r2SCAN+rVV10 gives I41/amd Mo2N(100) on F-43m AlAs(110) (remark: this method failed a lab check: work of separation) an interface separation energy of 1.72 J/m2.
PBEsol gives Cd$_4$S$_3$Se$_3$Zn$_2$ in P3m1 (remark: doubtful) a one-third of the trace of the high-frequency dielectric tensor of 7.043 and an isotropically averaged refractive index n(λ → ∞) of 2.654.
PBEsol gives a Cd-on-Ag substitution (CdAg) (site 1 of 3) in Ag$_2$Se$_3$Sn in Fdd2 (1 in every 8 substituted) a substitution energy of -0.43 eV.
r²SCAN gives Sc3Ir7P4 in C2/m a Fermi-level DOS including spin-orbit effects of 0.33 per eV per atom and a cohesive energy E$_c$ including the spin-orbit interaction of 6.02 eV atom⁻¹.
r²SCAN gives MgNiZr$_2$ in P4mm an unscreened intraband plasma energy of 4.04 eV, a lowest bare plasma energy over all polarisations of 3.65 eV, a lowest plasmon energy of 15.25 eV, a LSPR quality factor −ε′/ε″ (λ = 633 nm) of 0.25, a total solar absorptance of an opaque surface of 38 % and a VLT (10 nm film) of 21 %.
r²SCAN gives the CaO$_6$PdSe(11-20) surface in P312 (5.0 Å thin film) a surface energy γ of 1.23 J/m2.
r²SCAN predicts that the Mo 3d core level of perovskite CaMoO$_3$ (reference: molybdenum, in space group 229) has a core-level shift in the initial-state approximation of 1.24 eV.
r²SCAN gives CdCu$_2$GeS$_2$Te$_2$ in Fmm2 a lowest Γ-point phonon frequency excluding acoustic modes (imaginary reported as negative) of 46.03 1/cm.
HSE06 gives a Cu-on-Sn substitution (CuSn) in amorphous Sn$_{0.3333}$O$_{0.6667}$ (mean across sites) (remark: this method failed its lab check; a learned potential made the glass; only 3 of 6 sites gave a value; often metastable) an ε(3-/2-) − E$_v$ of 3.94 eV and an E$_c$ − ε(3-/2-) of -1.66 eV.
r²SCAN predicts that Bi$_2$La$_2$O$_{12}$Ti$_3$ in Pc has a mean atomic volume of 12.8 Å³/atom.
DD-r2SCANH gives Cs2Zn3S4 in Ibam a calculated maximum gap around the Fermi energy of 4.964 eV and a calculated occupied-unoccupied gap of 4.964 eV.
r²SCAN predicts that LaMgY$_2$ in Immm has a bulk modulus B$_0$ of 36 GPa.
HSE06 gives ScPt6Zn in P4/mmm a density of electronic states g(E) within roughly 0.2 eV on either side of the Fermi level of 0.593 states/eV per atom.
r2SCAN+rVV10 predicts that GaP(111)B grown on CaI$_2$(0001) has an interface separation energy of 0.203 J/m2, a shortest interatomic distance across the interface of 2.99 Å and a dipole-induced potential shift at the interface of 0.925 eV.
HSE06 gives a Pb-on-Au substitution (PbAu) in A15 AuTi$_3$ (1 in every 8 substituted) (remark: doubtful: it includes the strain energy of another functional's geometry) a substitution energy of 0.80 eV.
r²SCAN gives GaAl4 in R-3m a bulk modulus B$_0$ of 85 GPa.
r2SCAN+D3(BJ) gives C$_2$F$_6$MgO$_6$S$_2$ in R-3 (remark: doubtful) a m$_h$* (harmonic average over directions) of 7.668 m0.
r2SCAN+U gives BiNiO$_3$ in R3 a mean atomic volume of 12.3 Å³/atom.
r2SCAN+rVV10 with HSE06 band edges predicts that α-W(110) on top of HgF$_2$(110) (remark: this method failed a lab check: a barrier's change between two metals on one substrate) has an n-type barrier height of 0.05 eV and a p-type barrier height of 2.44 eV.
r2SCAN+rVV10 gives C$_6$H$_9$ClN$_2$ in P-1 a number of 3p electrons per chlorine atom in filled states of 5.1 and a centre of gravity of the occupied Cl 3p states with respect to the top of the valence band of -2.66 eV.
r²SCAN predicts that AgO$_6$Pt$_3$ in Cmmm has a 11 component of the elastic stiffness tensor in Voigt notation of 360 GPa, a 12 component of the elastic stiffness tensor in Voigt notation of 186 GPa, a 13 component of the elastic stiffness tensor in Voigt notation of 134 GPa, a 22 component of the elastic stiffness tensor in Voigt notation of 330 GPa, a 23 component of the elastic stiffness tensor in Voigt notation of 166 GPa and a 33 component of the elastic stiffness tensor in Voigt notation of 288 GPa.
r²SCAN gives Au$_2$GaMg$_2$ in P4/mbm a Fermi-level DOS including spin-orbit effects of 0.28 per eV per atom.
r²SCAN gives Mo$_4$PdV$_5$ in P4/mmm (remark: metallic, and in good metals electrons carry most of the heat) a Pugh's ratio B/G of 3.26, a speed of longitudinal sound waves of 6.00 km/s, a sound velocity v$_T$ (shear mode) of 2.80 km/s, a Debye sound velocity v$_D$ of 3.15 km/s, a T$_D$ of 386 K and a minimum lattice contribution to the thermal conductivity of 1.1 W/(m·K).
r2SCAN+rVV10 gives Hf$_2$P$_2$Te$_4$Zr$_3$ in R-3m a 11 component of the elastic stiffness tensor in Voigt notation of 141 GPa, a 12 component of the elastic stiffness tensor in Voigt notation of 41.1 GPa, a 13 component of the elastic stiffness tensor in Voigt notation of 33.0 GPa, a 33 component of the elastic stiffness tensor in Voigt notation of 83.8 GPa, a 44 component of the elastic stiffness tensor in Voigt notation of 28.3 GPa and a 14 component of the elastic stiffness tensor in Voigt notation of 7.3 GPa.
r²SCAN gives Mg$_4$NbRh$_5$ in P4/m an E$_p$,mid/E$_p$,max of the three principal plasma energies of 0.95, a solar absorption efficiency of a flat surface of 41 %, a daylight transmittance at a film thickness of 10 nm of 22 %, a LSPR quality factor −ε′/ε″ (λ = 633 nm) of 0.00, an optical reflectivity at a wavelength of 633 nm of 53 % and a polarization-dependent reflectance difference (633 nm) of 6 points.
r2SCAN+rVV10 shifted to the HSE06 gap predicts that TlRe3S4Cl2 in P-1 has a principal refractive index at 589 nm (33° from b) of 3.04, a refractive index (589 nm, 39° from c) of 3.08 and a refractive index at 589 nm in a direction 19° from the a axis of 3.24.
r²SCAN predicts that La8Rh5Au in I-4 has a lanthanum 5d density of states at the Fermi energy per eV per lanthanum atom of 0.26, a lanthanum 4f density of states at the Fermi energy per eV per lanthanum atom of 0.031, a rhodium 4d density of states at the Fermi energy per eV per rhodium atom of 0.074 and a gold 5d density of states at the Fermi energy per eV per gold atom of 0.021.
HSE06 with spin–orbit coupling predicts that the Si$_{0.65625}$Ge$_{0.28125}$Sn$_{0.0625}$/Si$_{1-x}$Ge$_x$ (x = 0.15625) interface, pseudomorphic on Si$_{0.5}$Ge$_{0.5}$(001) has an electron barrier from Si$_{0.65625}$Ge$_{0.28125}$Sn$_{0.0625}$ into Si$_{0.84375}$Ge$_{0.15625}$ of -0.253 eV, a hole barrier from Si$_{0.65625}$Ge$_{0.28125}$Sn$_{0.0625}$ into Si$_{0.84375}$Ge$_{0.15625}$ of 0.176 eV, a calculated energy gap of Si$_{0.65625}$Ge$_{0.28125}$Sn$_{0.0625}$ of 0.926 eV and a calculated energy gap of Si$_{0.84375}$Ge$_{0.15625}$ of 0.849 eV.
r2SCAN+rVV10 predicts that TiW(110) [bcc (110)] grown on BaZnF$_4$(110) has a shortest interatomic distance across the interface of 1.92 Å and a dipole-induced potential shift at the interface of 1.09 eV.
r²SCAN gives Hf$_3$Pd$_3$Sb$_4$ in I-43d a magnetic moment per atom of 0.00 μ_B/atom.
r2SCAN+rVV10 gives Ag2(NH3)4SO4 in P-421c a root-mean-square displacement of Ag along one axis at 0 K of 0.053 Å, a root-mean-square displacement of O along one axis at 0 K of 0.075 Å, a root-mean-square displacement of N along one axis at 0 K of 0.074 Å, a root-mean-square displacement of H along one axis at 0 K of 0.141 Å and a root-mean-square displacement of S along one axis at 0 K of 0.051 Å.
r2SCAN+rVV10 predicts that Li2SnI6 in P-31m has an E$_f$ of -0.82 eV atom⁻¹.